First-principles data

Crystal; Space group; Theory; Result
tetragonal AgVGe; P4/nmm; LDA; "volume of the unit cell 91.40 Å³; number of formula units Z 2"
hexagonal Y5AlAs6; P-6m2; PET-MAD-S 1.6+D3(BJ) (machine-learned potential); unit cell volume (12 atoms) 345.1 Å³
orthorhombic MgGa2GeN4; Cmc2_1; r2SCAN; unit cell volume (32 atoms) 368.6 Å³
fcc gold; -; EAM (force field); "conventional cell volume 67.92 Å³; number of atoms in the cell 4"
tetragonal NaLa3Fe4O12; I4/mmm; r2SCAN; "unit cell volume 459.2 Å³; number of formula units Z 2; volume per atom 11.48 Å³"
Rb4Na2PAs; P-6m2; LDA; "unit cell volume 255.0 Å³; number of formula units Z 1"
hexagonal FeAg2Al3Ga3; P-62m; PBEsol; cell volume (9 atoms) 139.4 Å³
tetragonal FePt6Cu; P4/mmm; PBEsol; cell volume V (Z = 1) 113.7 Å³
Zr3MoN4; Cmmm; PBEsol; "unit cell volume 180.3 Å³; number of atoms in the cell 16; volume per atom 11.27 Å³"
rhombohedral SiGe; R-3m; PBE; "unit cell volume (hexagonal axes) 265.1 Å³; number of formula units Z 6"
monoclinic ordered K0.5Na0.5MgGe2O5F; C2/m; B3LYP; "unit cell volume 559.6 Å³; number of atoms in the cell 40"
triclinic PrZrCl7; P-1; r2SCAN+rVV10; "conventional cell volume 2175 Å³; number of formula units Z 8; volume per atom 30.21 Å³"